Within r²SCAN, tetragonal Si<sub>3</sub>C<sub>5</sub> (I-42m) is found to have a unit-cell volume (Z = 2) of 145.6 Å³.
orthorhombic CaTi<sub>2</sub>O<sub>4</sub> (Pmmn) was studied in r²SCAN+U, where its unit-cell volume equals 350.3 Å³ and its number of atoms in the cell equals 28.
Within GGA-PBEsol, NiAgIn (P63/mmc) is found to have a unit cell volume (Z = 2) of 97.31 Å³.
Within HSE, tetragonal PbSiO<sub>4</sub> (I4<sub>1</sub>/amd) is found to have a volume of the conventional unit cell (Z = 4) of 275.0 Å³.
cubic NaAg<sub>3</sub>F<sub>4</sub> (Pm-3m) was studied in PET-MAD-S 1.6 (machine-learned potential), where its unit-cell volume (8 atoms) equals 116.7 Å³.
trigonal LaYCu<sub>2</sub>O<sub>4</sub> (P-3m1) was studied in SCAN, where its cell volume equals 133.0 Å³ and its number of atoms in the cell equals 8.
Within vdW-DF-cx, trigonal Sr<sub>4</sub>Te<sub>3</sub>Cl<sub>2</sub> (P-3m1) is found to have a cell volume of 313.7 Å³ and a number of atoms in the cell of 9.
rocksalt LiBr was studied in LDA, where its volume of the unit cell equals 151.5 Å³ and its number of formula units Z equals 4.
Within SevenNet-l3i5 (machine-learned potential), monoclinic TiCoGeSi<sub>3</sub> (C2) is found to have a unit cell volume (12 atoms) of 162.9 Å³.
Within r²SCAN, hexagonal MnNiGa (P63/mmc) is found to have a volume of the unit cell of 77.82 Å³, a number of formula units Z of 2 and a volume per atom of 12.97 Å³.
tetragonal LaAuIn<sub>3</sub> (I4mm) was studied in GGA-PBEsol, where its volume of the conventional unit cell equals 247.7 Å³, its number of formula units Z equals 2 and its volume per atom equals 24.77 Å³.
cubic RuCuAl (F-43m) was studied in GGA-PBEsol, where its volume of the conventional unit cell equals 176.5 Å³ and its number of formula units Z equals 4.
orthorhombic CrO<sub>3</sub> (Ama2) was studied in SevenNet-0+D3(BJ) (machine-learned potential), where its cell volume (Z = 4) equals 223.0 Å³.
Within HSE, tetragonal Pb<sub>4</sub>Ga<sub>4</sub>GeS<sub>12</sub> (P-42<sub>1</sub>c) is found to have a cell volume (42 atoms) of 1034 Å³ and a volume per atom of 24.62 Å³.
orthorhombic Mg<sub>3</sub>HfTi<sub>2</sub>Ag<sub>6</sub> (Cmmm) was studied in MACE-MPA-0 (machine-learned potential) (remark: doubtful: it relaxed to a cell whose proportions differ from the given one's by over 8%), where its unit-cell volume (Z = 2) equals 440.5 Å³.
Within GGA-PBEsol, tetragonal Zr<sub>8</sub>AsP<sub>3</sub> (I4mm) is found to have a unit cell volume of 440.0 Å³, a number of formula units Z of 2 and a volume per atom of 18.33 Å³.
Sn5Si2C7 (R3m) was studied in r²SCAN+rVV10, where its cell volume V (hexagonal axes, 42 atoms) equals 602.2 Å³ and its volume per atom equals 14.34 Å³.
rhombohedral HfV<sub>2</sub>C<sub>2</sub> (R-3m) was studied in GGA-PBEsol, where its unit cell volume (hexagonal axes, Z = 3) equals 170.4 Å³.
monoclinic NaRuO<sub>3</sub> (P2<sub>1</sub>/m) was studied in r²SCAN, where its unit cell volume (Z = 2) equals 118.3 Å³.
Nb2PtSi2 (Immm) was studied in LDA, where its cell volume (10 atoms) equals 149.8 Å³.
α-Sn was studied in r²SCAN, where its unit-cell volume equals 283.3 Å³, its number of atoms in the cell equals 8 and its volume per atom equals 35.42 Å³.
Within r²SCANh, chalcopyrite Ga<sub>2</sub>AsP (I-42d) is found to have a unit cell volume of 341.4 Å³, a number of formula units Z of 4 and a volume per atom of 21.34 Å³.
hexagonal Ti<sub>2</sub>SnN (P6<sub>3</sub>/mmc) was studied in r²SCAN, where its unit cell volume (Z = 2) equals 116.0 Å³.
Ba4CeS6 (R-3c) was studied in r²SCAN+rVV10, where its volume of the conventional unit cell (hexagonal axes, 66 atoms) equals 1959 Å³.